beta-cesium sulfate by r2SCAN+D3 => frequency of the highest optical mode at Γ with LO–TO splitting 1155 1/cm